First-principles data

monoclinic Ti<sub>5</sub>NaSe<sub>8</sub> [C2/m]
functional: DFT-HSE06
calculated band gap: 0.44 eV

rhombohedral Rh<sub>3</sub>MnMg<sub>3</sub> [R-3m]
functional: DFT-r2SCAN
plasma frequency: 4.18 eV
Fermi velocity v<sub>F</sub> (rms): 5.23 ×10⁵ m/s
ρ<sub>0λ</sub> product: 15.4 ×10⁻¹⁶ Ω m²
lowest Drude plasma frequency: 4.05 eV
ω<sub>p</sub>,max: 4.24 eV
resistivity–mean free path product along the best axis: 15.0 ×10⁻¹⁶ Ω m²

trigonal Co<sub>4</sub>YLu(10-10) slab [P-3m1]
functional: DFT-r2SCAN
work function φ: 3.07 eV

TmPdSn [P-62m]
functional: DFT-r2SCAN
5d orbital population per Tm atom (occupied states): 2.1
band center ε_5d − E<sub>F</sub> of occupied Tm states: -2.55 eV
4d orbital population per Pd atom (occupied states): 9.3
band center ε_4d − E<sub>F</sub> of occupied Pd states: -3.64 eV
5s orbital population per Sn atom (occupied states): 1.3
band center ε_5s − E<sub>F</sub> of occupied Sn states: -7.87 eV

Pd4Au3 [R-3m]
functional: DFT-PBEsol
heat of formation: -0.01 eV/atom

monoclinic GaNi<sub>4</sub>Nb [C2/m]
functional: DFT-PBEsol
heat of formation: -0.29 eV/atom

Mg5Pd6In [Immm]
functional: DFT-r2SCAN
spectral width of the indefinite-permittivity range: 0.00 eV
interband ε<sub>2</sub> averaged over 800–2500 nm: 15

romarchite (SnO), Na-Na pair (NaSn–NaSn)
functional: DFT-HSE06
complex binding energy (Na<sub>Sn</sub>′ + Na<sub>Sn</sub>′ → (Na<sub>Sn</sub>-Na<sub>Sn</sub>)′′, isolated defects minus complex): -0.15 eV

tetragonal Ga<sub>2</sub>CuCo [P4/mmm]
functional: DFT-r2SCAN
g(E<sub>F</sub>): 0.24 per eV per atom

TiPd [P4/nmm]
functional: DFT-r2SCAN
mass per unit volume: 8.156 g/cc
mean nearest-neighbour distance: 2.611 Å
unit-cell parameter a: 3.220 Å
unit-cell edge length c: 6.061 Å
mean distance between the titanium site and the 14 closest atoms: 2.924 Å

orthorhombic In<sub>4</sub>PdNiBa<sub>2</sub> [Amm2]
functional: DFT-r2SCAN
g(E<sub>F</sub>): 0.48 per eV per atom

CsRb2ZnH5 [I4/mcm]
functional: DFT-r2SCAN
Rb NQCC (absolute value): 10.4 MHz
highest zero-field quadrupole resonance frequency of the Rb nuclei: 5.18 MHz
main component V<sub>zz</sub> of the EFG tensor at Zn: -1.00 ×10²¹ V/m²
η<sub>Q</sub>(Zn): 0.00
Zn NQCC (absolute value): 2.94 MHz
highest zero-field quadrupole resonance frequency of the Zn nuclei: 0.882 MHz

trigonal Al<sub>8</sub>CuRuW<sub>2</sub> [P312]
functional: DFT-PBEsol
remark: without LO-TO splitting
top zone-centre optical mode: 374 cm⁻¹

ScHfPdAu [F-43m]
functional: DFT-r2SCAN
interband ε<sub>2</sub> at 3 eV: 4.5
interband ε<sub>2</sub> at 5 eV: 11

rhombohedral Pt<sub>7</sub>Rh<sub>2</sub>La<sub>3</sub> [R-3m]
functional: DFT-r2SCAN
real dielectric function ε<sub>1</sub>(633 nm): -5.9
Im(ε) at 633 nm: 27

monoclinic Al<sub>8</sub>Pt<sub>3</sub>Sc<sub>3</sub> [C2/m]
functional: DFT-r2SCAN
absorption cross section per unit volume of a small sphere in water from 400 to 700 nm: 14 μm²/μm³
absorption cross section per unit volume of a small sphere in water from 700 to 1350 nm: 4.8 μm²/μm³